DFT results

* I6 Mg1 Pb2 in No. 12: HSE06+D3(BJ) theoretical direct band gap 3.244 eV, hole effective mass mh* harmonically averaged over directions 0.572 m0, VRH shear modulus G 8.10 GPa, isotropic Young's modulus in the Voigt–Reuss–Hill (VRH) scheme 21.09 GPa, Hill-averaged Poisson ratio 0.302
* Ga7As6Sb in R3m: HSE06 theoretical direct band gap 0.445 eV